First-principles data

Z-phase NbCrN
functional: MACE-MPA-0 (machine-learned potential)
conventional cell volume: 67.97 Å³
number of atoms in the cell: 6

Be4ZnSiC4 (space group P-4m2, No. 115)
functional: r2SCAN
conventional cell volume (Z = 1): 87.60 Å³